DFT results

compound, symmetry, functional, remark, result
monoclinic Ca2CoO4, P2_1/c, hybrid DFT (HSE06), -, magnetic moment per formula unit 0.00 μB
orthorhombic CoNiCuIn, Pmmm, PBEsol+SOC, another spin order may be lower, total magnetic moment 1.10 μB/formula unit